[optB86b-vdW] V7Ir (I4/mmm) (remark: doubtful: it includes the strain energy of another functional's geometry): ΔHf = -0.28 eV/atom
[r²SCAN+U] Ba4ZnPu3O12 (P-1): ΔHf = -3.05 eV/atom